Computed values

formula  symmetry  method  DOS effective mass m_d* of the conduction band [mₑ]  effective conduction band density of states (300 K) [cm^-3]  energy separation between the two lowest conduction bands [eV]  effective hole mass [mₑ]  valence band DOS mass [mₑ]  VB effective density of states at 300 K [cm^-3]
orthorhombic LaTiTaO6  Pna2_1  r²SCAN  3.2  1.4e+20  0.00  3.8  6.8  4.5e+20
triclinic C6H8N6O4  P-1  r2SCAN+rVV10  7.4  5e+20  0.13  8.2  11  9.5e+20